Calculated properties

* Ga2 La1 Zn4 [Cmmm, #65]: PET-OMat-S (machine-learned potential) volume of the conventional unit cell 259.9 Å³, number of formula units Z 2, volume per atom 18.56 Å³
* sylvanite AgAuTe4: r2SCAN0 unit cell volume (Z = 2) 356.2 Å³
* Hg2 Sb2 Zn1 [P3m1, #156]: PBEsol cell volume (5 atoms) 125.5 Å³
* As1 Cs1 O4 Rb2 [I-42m, #121]: MACE-MPA-0+D3(BJ) (machine-learned potential) volume of the unit cell (16 atoms) 357.0 Å³